Calculated properties

At the r²SCAN+U level, a substitutionally disordered alloy of GdVxCr1−xO3 (x = 0.75) [Pnma] shows an enthalpy of mixing of 1.4 meV/atom, a mixing enthalpy interaction parameter of 0.038 eV per shared site, a net spin magnetic moment per atom of 0.95 μ_B/atom, a mass density of 7.44 g/cm^3 and a relative excess volume V^E/V_Vegard of 0.0 %.